{"formula": "Cs2HoSe4Y", "sg": "P2/m", "xc": "r2SCAN+rVV10", "remark": "4f levels left out", "E_above_hull [meV atom⁻¹]": 1, "ρ_calc [g cm⁻³]": 5.47}
{"formula": "Ru2TeSe3", "sg": "Pm", "xc": "r2SCAN+rVV10", "real part of the dielectric function at 633 nm": 10, "imaginary part of the dielectric function at 633 nm": 18}
{"formula": "Ti2TeS3", "sg": "Pm", "xc": "HSE06 hybrid DFT", "theoretical SOC-corrected band gap [eV]": 0.00}
{"formula": "Mn2Ni3Pt2", "sg": "C2/m", "xc": "r2SCAN meta-GGA", "single-crystal elastic constant C11 [GPa]": 291, "single-crystal elastic constant C12 [GPa]": 146, "single-crystal elastic constant C13 [GPa]": 113, "single-crystal elastic constant C22 [GPa]": 234, "single-crystal elastic constant C23 [GPa]": 148, "single-crystal elastic constant C33 [GPa]": 279}
{"formula": "SSi3Te3Y8", "sg": "R-3m", "xc": "r2SCAN+rVV10", "Si-site V_zz [×10²¹ V/m²]": 0.44, "EFG asymmetry (Si)": 0.79, "Te-site V_zz [×10²¹ V/m²]": -4.65, "EFG asymmetry (Te)": 0.18, "S-site V_zz [×10²¹ V/m²]": 0.17, "EFG asymmetry (S)": 0.00}
{"formula": "O-terminated PdCoO2 (0001) (delafossite structure) with a Rh (111) overlayer", "xc": "r2SCAN+rVV10", "ideal work of separation (W_sep) [J/m^2]": 3.22, "adhesion energy W_ad (capped at twice the metal's surface energy) [J/m^2]": 3.22, "θ_c [degrees]": 78, "interfacial spacing d [angstrom]": 1.98}
{"formula": "S4VW", "sg": "Amm2", "xc": "r2SCAN+rVV10", "density of states within about 0.2 eV of the Fermi energy [states/eV per atom]": 0.169, "spin polarization P close to the Fermi level [%]": -69.51, "largest atomic spin magnetic moment [Bohr magnetons]": 0.990}
{"formula": "Br5In2K3", "sg": "I4/mmm", "case": "(110) surface plane, 13.0 Å film", "xc": "r2SCAN meta-GGA", "E_vac − E_CBM [eV]": 2.0}
{"formula": "diboron triselenide (B2Se3)", "sg": "Cmc2_1", "xc": "HSE06 hybrid DFT", "theoretical band-gap energy [eV]": 2.7}
{"formula": "Al2As3Fr3", "sg": "P2_1/m", "xc": "r2SCAN+rVV10", "mean atomic volume [Å³/atom]": 33}
{"formula": "AsLa4N2Te2", "sg": "C2/m", "xc": "r2SCAN+rVV10 shifted to the HSE06 gap", "n_∞": 3.26, "high-frequency dielectric constant ε_∞": 10.6, "real part of the complex refractive index at 589 nm": 2.69, "optical birefringence (λ → ∞)": 0.678, "double refraction for 589 nm light": 0.664, "photon energy at which the direct absorption coefficient reaches 1 μm⁻¹ [eV]": 0.82}
{"formula": "KTl3Cr2O8", "sg": "P-3m1", "xc": "r2SCAN meta-GGA", "K-site V_zz [×10²¹ V/m²]": -2.98, "EFG asymmetry (K)": 0.00, "magnitude of the K quadrupole coupling constant [MHz]": 4.35, "position of the highest-frequency peak in the potassium NQR spectrum [MHz]": 2.18, "Cr-site V_zz [×10²¹ V/m²]": -0.43, "EFG asymmetry (Cr)": 0.00}
{"formula": "Ga3Mg5Sr2", "sg": "P-4m2", "xc": "r2SCAN meta-GGA", "reflectivity at 450 nm [%]": 65, "reflectivity at 550 nm [%]": 65, "reflectivity at 633 nm [%]": 60, "reflectivity at 650 nm [%]": 60}
{"formula": "HgMoN2", "sg": "P6_3/mmc", "case": "(10-12) surface plane", "xc": "r2SCAN+rVV10", "specific surface energy [J/m^2]": 2.0}
{"formula": "chalcopyrite cadmium silicon diarsenide", "sg": "I-42d", "case": "(110) surface plane", "xc": "r2SCAN+rVV10", "valence band maximum below the vacuum level [eV]": 5.5}
{"formula": "AuF6Rb", "sg": "R-3m", "xc": "DFT-LDA", "remark": "doubtful", "effective mass of electrons [m_0]": 2.89}